Computed values

Formula & Symmetry & System & Method & Remark & Result \\
\hline
C2/m TaTe2(20-1) on F-43m BP(111)B & - & - & r2SCAN+rVV10 & this method failed a lab check: work of separation & work of separation 0.56 J/m^2 \\
copper(II) trifluoromethanesulfonate & P$\bar{1}$ & - & r2SCAN+rVV10 & - & stiffness coefficient c$_{24}$ 0.3 GPa; stiffness coefficient c$_{25}$ -0.3 GPa; stiffness coefficient c$_{26}$ -0.1 GPa; stiffness coefficient c$_{34}$ -1.6 GPa; stiffness coefficient c$_{35}$ 1.3 GPa; stiffness coefficient c$_{36}$ -0.1 GPa \\
Mg$_{x}$Zn$_{1-x}$Te (x = 0.111) & F$\bar{4}$3m & chemically disordered alloy & HSE06 & - & calculated SOC-corrected band gap 2.12 eV; calculated bowing constant of the band gap 0.48 eV \\
Sc$_{2}$Fe$_{3}$Si$_{5}$ & P4/mnc & neutral Si vacancy defect, 8g position, fractional coordinates 0.18, 0.68, 0.25, Si-rich chemical potential & r²SCAN & - & E$_{form}$ 1.89 eV \\
Ga$_{7}$BN$_{8}$ & Cm & - & HSE06 & - & calculated SOC-corrected band gap 3.39 eV \\
BaV$_{2}$TeO$_{8}$ & P2$_{1}$/c & - & HSE06 & - & calculated E$_{g}$ 3.88 eV \\
FrBH4 & F-43m & - & r²SCAN & - & DOS effective mass m$_{d}$* of the conduction band 1.8 m_0; conduction-band effective DOS at room temperature 6e+19 cm^-3; E$_{CB2}$ − E$_{CB1}$ 1.24 eV; effective mass (holes) 2.8 m_0; m$_{h}$* (DOS) 14 m_0; valence band effective density of states N$_{v}$ at room temperature 1.3e+21 cm^-3 \\
Hf6WO6N6 & R-3 & - & r²SCAN & - & enthalpy of formation -2.53 eV/atom \\
Cs4Cd2PbSn & Amm2 & - & r²SCAN & - & average Bader volume per Cs atom 45.8 Å³; average Bader volume per Cd atom 41.4 Å³; average Bader volume per Pb atom 57.3 Å³; average Bader volume per Sn atom 56.1 Å³ \\
Ca$_{4}$Sb$_{2}$O(001)/CdTe(100) junction & - & - & r2SCAN+rVV10 & - & work of separation 0.75 J/m^2; minimum distance across the interface d$_{min}$ 2.87 Å; dipole-induced potential shift at the interface -0.93 eV \\
Pt$_{2}$Co$_{7}$Ni & P3m1 & P = 20 GPa & PBEsol & - & net magnetic moment μ 1.26 μB per atom \\
Cu$_{3}$Al & P4/mmm & - & r²SCAN & - & Cu 3d partial density of states at the Fermi level per eV per Cu atom 0.093; Al 3p partial density of states at the Fermi level per eV per Al atom 0.49 \\
CoIrGaAl & F$\bar{4}$3m & - & r²SCAN & - & real part of the dielectric function at 633 nm -3.6; Im(ε) at 633 nm 21 \\
Co$_{3}$Si$_{2}$ & P$\bar{3}$m1 & - & r²SCAN & - & enthalpy of formation -0.28 eV/atom \\
NbWIr$_{2}$ & P4/mmm & 193Ir Mössbauer parameters & r²SCAN & - & Ir Mössbauer isomer shift with respect to iridium metal 0.93 mm/s \\
CdAlBiTe & R3m & - & r2SCAN+rVV10 and r2SCAN & signs depend on the cell's orientation & e$_{15}$ 0.04 C m⁻²; e$_{22}$ 0.06 C m⁻²; e$_{31}$ 0.05 C m⁻²; e$_{33}$ 0.01 C m⁻² \\
RbCsMgBr$_{3}$Cl & Imm2 & - & PBEsol & - & polycrystalline shear modulus in the Voigt-Reuss-Hill approximation 8.28 GPa; VRH Young's modulus 21.65 GPa; highest zone-center phonon frequency of the computed cell 242.4 cm⁻¹; E$_{mix}$ (ref. RbCsMgCl$_{4}$ and RbCsMgBr$_{4}$, both I4mm) -6.603 meV/atom; Poisson's ratio (Voigt–Reuss–Hill average) 0.307; speed of sound (longitudinal, polycrystalline) 2.825 km s⁻¹ \\
aluminum orthovanadate & Cmm2 & - & r2SCAN+U & - & modulus of elasticity in shear 117 GPa; Young's modulus 295 GPa \\
Na$_{8}$Sb$_{2}$Po & Immm & - & r2SCAN+rVV10 shifted to the HSE06 gap & - & static refractive index n(0) 2.73; high-frequency dielectric constant ε$_{∞}$ 7.46; index of refraction at 589 nm 3.21; long-wavelength birefringence 0.108; Δn(589 nm) 0.077; E$_{onset}$ (direct absorption, α = 1/μm) 1.05 eV \\
Nb$_{3}$Ru$_{4}$Pt & I4/mmm & - & PBEsol & - & enthalpy of formation -0.19 eV/atom \\
Sc$_{2}$Ga$_{2}$InN$_{5}$ & Immm & - & r2SCAN+D3(BJ) & doubtful: the cell and its end members may not have kept one structure & E$_{mix}$ (ref. Sc$_{4}$InN$_{5}$ and Ga$_{4}$InN$_{5}$, both Immm) 40.18 meV/atom \\
Cu$_{2}$HgSiS$_{4}$ & I$\bar{4}$2m & - & r²SCAN & - & enthalpy of formation -0.49 eV/atom \\
Ca3AlN3 & P21/c & Mg on Al's site, in the growth that favours it most & r2SCAN with HSE06 band edges & - & formation energy at the VBM for charge state +2 0.74 eV; formation energy at the VBM for charge state 0 1.58 eV; formation energy at the VBM for charge state -1 2.30 eV \\
CsInP$_{2}$Se$_{7}$ & C2 & - & r2SCAN+rVV10 & - & average Bader charge of Cs 0.83 e; average Bader charge of In 1.26 e; average Bader charge of P 0.53 e; average Bader charge of Se -0.45 e \\